Within r2SCAN meta-GGA, LaRu2P2 [I4/mmm, #139] is found to have a total magnetic moment per formula unit of 0.00 μB. Within r²SCAN+rVV10, Sc3HgS [Pnma, #62] (remark: the magnetic order is undecided) is found to have a total magnetic moment per formula unit of 0.52 μB. Within r2SCAN meta-GGA, Na2Ag2SnTe4 [C2/m, #12] is found to have a total magnetic moment per formula unit of 0.00 μB. Within DFT (PBEsol), Cs2RhCl4IBr [I4mm, #107] (remark: another spin order may be lower) is found to have a total magnetic moment per formula unit of 0.97 μB. Cs2K2ZnIn2As4 [Pccm, #49] was studied in r2SCAN meta-GGA, where its total magnetic moment per formula unit equals 0.00 μB. Ag2Mn3F12 [C2, #5] was studied in DFT (PBE), where its total magnetic moment per formula unit equals 11.00 μB. CaCo2Si4O12 [C2, #5] was studied in r²SCAN+U, where its total magnetic moment per formula unit equals 0.00 μB. VF3 [Fd-3m] was studied in r2SCAN meta-GGA, where its total magnetic moment per formula unit equals 2.0 μB.